First-principles data

r2SCAN run on Cs2LiAl3F12 in R-3m finished: B/G ratio = 1.71, longitudinal acoustic velocity = 5.14 km/s, S-wave velocity VS = 2.94 km/s, average sound speed v_avg = 3.27 km/s, Debye characteristic temperature = 408 K, minimal lattice thermal conductivity (k_min) = 1.1 W/m·K